Calculations on MgRhB (P6222) with r2SCAN yield an average volume of magnesium atoms by Bader partitioning of 5.6 Å³, an average volume of rhodium atoms by Bader partitioning of 21.9 Å³ and an average volume of boron atoms by Bader partitioning of 9.7 Å³.
Calculations on TiNiPd3 (C2/m) with r2SCAN yield an average volume of titanium atoms by Bader partitioning of 9.5 Å³, an average volume of nickel atoms by Bader partitioning of 12.2 Å³ and an average volume of palladium atoms by Bader partitioning of 16.2 Å³.
Calculations on AuInSn (P-1) with r2SCAN yield an average volume of gold atoms by Bader partitioning of 24.5 Å³, an average volume of indium atoms by Bader partitioning of 22.4 Å³ and an average volume of tin atoms by Bader partitioning of 24.6 Å³.
Calculations on Pd5Se8 (F-43m) with r2SCAN yield an average volume of palladium atoms by Bader partitioning of 17.1 Å³ and an average volume of selenium atoms by Bader partitioning of 25.4 Å³.
With r2SCAN, we obtain for K2Sn(SO4)2 (R-3m) an average volume of potassium atoms by Bader partitioning of 17.6 Å³, an average volume of tin atoms by Bader partitioning of 19.2 Å³, an average volume of sulfur atoms by Bader partitioning of 3.5 Å³ and an average volume of oxygen atoms by Bader partitioning of 14.7 Å³.
With r2SCAN, we obtain for Sc2Ru5GeB2 (P4/mbm) an average volume of scandium atoms by Bader partitioning of 9.7 Å³, an average volume of ruthenium atoms by Bader partitioning of 16.4 Å³, an average volume of germanium atoms by Bader partitioning of 13.4 Å³ and an average volume of boron atoms by Bader partitioning of 7.8 Å³.
Calculations on KSbB2O6 (Cc) with r2SCAN yield an average volume of potassium atoms by Bader partitioning of 18.9 Å³, an average volume of antimony atoms by Bader partitioning of 8.8 Å³, an average volume of boron atoms by Bader partitioning of 1.6 Å³ and an average volume of oxygen atoms by Bader partitioning of 15.4 Å³.
With r2SCAN+rVV10, we obtain for C10H9CuN2O8 (P-1) an average volume of nitrogen atoms by Bader partitioning of 11.5 Å³, an average volume of hydrogen atoms by Bader partitioning of 2.7 Å³, an average volume of copper atoms by Bader partitioning of 15.0 Å³, an average volume of carbon atoms by Bader partitioning of 7.6 Å³ and an average volume of oxygen atoms by Bader partitioning of 16.6 Å³.
With r2SCAN, we obtain for ScMgAu6 (C2/m) an average volume of scandium atoms by Bader partitioning of 10.2 Å³, an average volume of magnesium atoms by Bader partitioning of 5.7 Å³ and an average volume of gold atoms by Bader partitioning of 20.9 Å³.
Calculations on PbCuHgO4 (Imma) with r2SCAN+U yield an average volume of lead atoms by Bader partitioning of 13.9 Å³, an average volume of copper atoms by Bader partitioning of 10.1 Å³, an average volume of mercury atoms by Bader partitioning of 20.3 Å³ and an average volume of oxygen atoms by Bader partitioning of 13.1 Å³.
Calculations on iron antimonate (FeSbO4) (I-4m2) with r2SCAN+U yield an average volume of iron atoms by Bader partitioning of 8.0 Å³, an average volume of antimony atoms by Bader partitioning of 9.0 Å³ and an average volume of oxygen atoms by Bader partitioning of 14.4 Å³.
Calculations on Cs3SrCr2Br9 (P-3m1) with r2SCAN+U+rVV10 yield an average volume of cesium atoms by Bader partitioning of 38.8 Å³, an average volume of strontium atoms by Bader partitioning of 18.2 Å³, an average volume of chromium atoms by Bader partitioning of 12.2 Å³ and an average volume of bromine atoms by Bader partitioning of 37.4 Å³.
With r2SCAN+rVV10, we obtain for C15H10CdO6 (P2/c) an average volume of cadmium atoms by Bader partitioning of 14.9 Å³, an average volume of hydrogen atoms by Bader partitioning of 5.0 Å³, an average volume of carbon atoms by Bader partitioning of 9.5 Å³ and an average volume of oxygen atoms by Bader partitioning of 16.6 Å³.
Calculations on Sr2Cu2Sn3 (Cmcm) with r2SCAN yield an average volume of strontium atoms by Bader partitioning of 19.7 Å³, an average volume of copper atoms by Bader partitioning of 18.9 Å³ and an average volume of tin atoms by Bader partitioning of 33.4 Å³.
Calculations on Mg7In2Ga2 (C2/m) with r2SCAN yield an average volume of magnesium atoms by Bader partitioning of 10.2 Å³, an average volume of indium atoms by Bader partitioning of 38.1 Å³ and an average volume of gallium atoms by Bader partitioning of 45.9 Å³.
With r2SCAN, we obtain for Y4Rh5In (P4/mmm) an average volume of yttrium atoms by Bader partitioning of 14.3 Å³, an average volume of rhodium atoms by Bader partitioning of 23.7 Å³ and an average volume of indium atoms by Bader partitioning of 16.6 Å³.
With r2SCAN+rVV10, we obtain for SrLaPS (R3m) an average volume of strontium atoms by Bader partitioning of 19.3 Å³, an average volume of lanthanum atoms by Bader partitioning of 22.2 Å³, an average volume of phosphorus atoms by Bader partitioning of 35.9 Å³ and an average volume of sulfur atoms by Bader partitioning of 33.7 Å³.
Calculations on NpPt3 (P63/mmc) with r2SCAN yield an average volume of neptunium atoms by Bader partitioning of 16.6 Å³ and an average volume of platinum atoms by Bader partitioning of 18.2 Å³.
With r2SCAN, we obtain for SrAu2Al (Pnma) an average volume of strontium atoms by Bader partitioning of 18.5 Å³, an average volume of gold atoms by Bader partitioning of 30.1 Å³ and an average volume of aluminum atoms by Bader partitioning of 10.4 Å³.
With r2SCAN, we obtain for WNi3Rh4 (Pmma) an average volume of tungsten atoms by Bader partitioning of 13.0 Å³, an average volume of nickel atoms by Bader partitioning of 10.6 Å³ and an average volume of rhodium atoms by Bader partitioning of 14.6 Å³.
Calculations on SrZrP2 (R-3m) with r2SCAN yield an average volume of strontium atoms by Bader partitioning of 18.4 Å³, an average volume of zirconium atoms by Bader partitioning of 14.0 Å³ and an average volume of phosphorus atoms by Bader partitioning of 30.0 Å³.
Calculations on hafnium lead carbide (Hf2PbC) (P63/mmc) with r2SCAN yield an average volume of hafnium atoms by Bader partitioning of 14.1 Å³, an average volume of lead atoms by Bader partitioning of 29.0 Å³ and an average volume of carbon atoms by Bader partitioning of 14.6 Å³.
With r2SCAN, we obtain for Nb2VB6 (P6/mmm) an average volume of niobium atoms by Bader partitioning of 11.3 Å³, an average volume of vanadium atoms by Bader partitioning of 8.1 Å³ and an average volume of boron atoms by Bader partitioning of 8.0 Å³.
With r2SCAN+rVV10, we obtain for SrScInCl6 (P-31c) an average volume of strontium atoms by Bader partitioning of 19.2 Å³, an average volume of scandium atoms by Bader partitioning of 9.7 Å³, an average volume of indium atoms by Bader partitioning of 31.2 Å³ and an average volume of chlorine atoms by Bader partitioning of 34.6 Å³.